Computed values

Crystal & Symmetry & Theory & Remark & Result \\
\hline
Ca$_{2}$RhRuSi$_{2}$ & P-4m2 & r2SCAN meta-GGA & - & bulk modulus K 79 GPa \\
Ca$_{10}$O$_{25}$V$_{6}$ & P-6 & r2SCAN meta-GGA & - & formation energy relative to the convex hull 0.0 meV/atom; crystal binding energy relative to isolated atoms 6.02 eV/atom; ρ 3.13 g cm⁻³ \\
TiW$_{4}$ & R-3m & HSE06 hybrid DFT & - & softest optical mode frequency at q = 0 (negative if unstable) 162.9 cm-1 \\
monoclinic K2CeBr4F2 & C2/m & HSE06 hybrid DFT & - & computed energy gap 2.23 eV \\
AsCs$_{3}$F$_{6}$ & Fm-3m & SCAN+rVV10 & - & V/N 22.1 Å^3/atom \\
Ir$_{3}$LiPu$_{4}$ & I4/mcm & r2SCAN meta-GGA & - & ρ 15.81 g cm⁻³; energy relative to competing phases 9 meV/atom; crystal binding energy relative to isolated atoms 5.07 eV/atom; DOS at E$_{F}$ 1.12 per eV per atom \\
YZrAs2 & P4/mmm & r2SCAN meta-GGA & - & ratio of absorption cross-section to particle volume for a small sphere suspended in water at wavelengths of 400 to 700 nm 13 μm²/μm³; ratio of absorption cross-section to particle volume for a small sphere suspended in water at wavelengths of 700 to 1350 nm 12 μm²/μm³ \\
a-Ge–Te–Se–S (32 at.% Ge, 18 at.% Te, 12 at.% Se and 38 at.% S) & - & r2SCAN+rVV10 & a learned potential made the glass & optical relative permittivity ε$_{opt}$ 6.51; static dielectric constant ε$_{0}$ 10.1 \\
Mo$_{3}$Ti/a-Al$_{2}$O$_{3}$ interface & - & r2SCAN with HSE06 band edges & a learned potential made the glass; doubtful & Schottky barrier Φ$_{p}$ 4.468 eV \\
Ba$_{2}$CuP$_{2}$Pd & P-6m2 & r2SCAN meta-GGA & - & bulk resistivity at room temperature 32.3 μΩ-cm \\
Al$_{3}$AsSb$_{2}$ & Cmcm & OFR2 & - & V/N 21.4 Å^3/atom \\
LuFePoO6 & P-31c & r2SCAN+U & - & Néel point 4.3 K; molecular-field ordering temperature 5.8 K; Curie-Weiss temperature θ$_{CW}$ -6.1 K; bandwidth of spin-wave excitations 0.69 meV; fastest spin-wave speed 0.41 km s⁻¹ \\